Computed values

Crystal & Symmetry & Method & Result \\
\hline
K3MnZr2Te6 & C2/m & r²SCAN+rVV10 & mean electron mass 1.10 electron masses \\
N2 Si1 Ti4 & Cmcm & PBEsol with the coupling to phonons & Sommerfeld coefficient γ 11.29 mJ/(mol K²) \\